First-principles data

tetragonal La2Rh3InGe4 in P-4m2, #115 was studied in DFT (r2SCAN), where its bulk modulus equals 120 GPa. Within DFT (r2SCAN), rhombohedral Bi6O8Te in R-3, #148 is found to have a bulk modulus of 18 GPa. orthorhombic LuCo2Tl in Pmma, #51 was studied in DFT (PBEsol), where its bulk modulus equals 100 GPa. cubic Sc12Ni6In in Im-3, #204 was studied in DFT (r2SCAN), where its bulk modulus equals 81 GPa. Within DFT (PBEsol), rhombohedral GaCuSO in R3m, #160 is found to have a bulk modulus of 104 GPa. orthorhombic Ag3Au4 in Immm, #71 was studied in r²SCAN+rVV10, where its bulk modulus equals 143 GPa. Within DFT (r2SCAN), tetragonal La2Cu4Ge3Si in P-4m2, #115 is found to have a bulk modulus of 103 GPa. Within DFT (r2SCAN), monoclinic Re3S4Br in P21/c, #14 is found to have a bulk modulus of 20 GPa. Within r²SCAN+rVV10, orthorhombic Rb2PtSe2 in Immm, #71 is found to have a bulk modulus of 35 GPa. hexagonal ZrNiCuAl in P-6m2, #187 was studied in EAM (force field), where its bulk modulus equals 106 GPa. Within DFT (r2SCAN), rhombohedral InAsO3 in R3m, #160 is found to have a bulk modulus of 89 GPa. cubic Rb2Te was studied in r²SCAN+rVV10, where its bulk modulus equals 13 GPa. rhombohedral BaIrZnIn in R3m, #160 was studied in PET-OMAD-S (machine-learned potential), where its bulk modulus equals 55 GPa. Within DFT (r2SCAN), orthorhombic LaGe in Cmcm, #63 is found to have a bulk modulus of 65 GPa. Ba2ScTaS6 in P21/c was studied in DFT (r2SCAN), where its bulk modulus equals 76 GPa. hexagonal La2NiSi3 in P-62m, #189 was studied in PET-OMat-S (machine-learned potential), where its bulk modulus equals 78 GPa. Within r²SCAN+rVV10, LiGaBr4 in P21/c is found to have a bulk modulus of 14 GPa. Within DFT (r2SCAN), KAuS5 in Ibam is found to have a bulk modulus of 16 GPa. tetragonal SrAgLaIn in P4mm, #99 was studied in PET-MAD-S 1.6 (machine-learned potential), where its bulk modulus equals 37 GPa. Within DFT (r2SCAN), tetragonal CaLaIn2 in I4/mmm, #139 is found to have a bulk modulus of 47 GPa. rhombohedral BiSb3Te6 in R3m, #160 was studied in r²SCAN+rVV10, where its bulk modulus equals 31 GPa. When Bi0.5Sb1.5Te3 (alloy, R-3m) is measured, the bulk modulus is 43.7 GPa (initial sample before powdering, 4 mass% excess Te, ultrasonic). monoclinic Ca2Mg4Se3S3 in P2/m, #10 (superlattice with 1/1 periodicity) was studied in PET-OMat-S+D3(BJ) (machine-learned potential), where its bulk modulus equals 66 GPa. Within DFT (r2SCAN), monoclinic Sc4SiTe2Se in P2/m, #10 is found to have a bulk modulus of 74 GPa. LaCuTeSe in P21/c was studied in r²SCAN+rVV10, where its bulk modulus equals 62 GPa.